With r2SCAN meta-GGA, we obtain for tetragonal Mn₂Ga₅ (space group P4/mbm) an incompressibility of 86 GPa.

Calculations on monoclinic Na₂Cu(NO₃)₄ (space group P2₁/c) with r2SCAN meta-GGA yield an incompressibility of 24 GPa.

Calculations on tetragonal Ag₉InGa₂ (space group P4/mmm) with r2SCAN meta-GGA yield an incompressibility of 95 GPa.

Calculations on Cr3Co (space group Pm-3n) with DFT (PBEsol) yield an incompressibility of 276 GPa.